DFT results

Crystal	Space group	Theory	net magnetic moment μ [μB/atom]
VMnO2	R-3m, #166	r²SCAN+U	0.00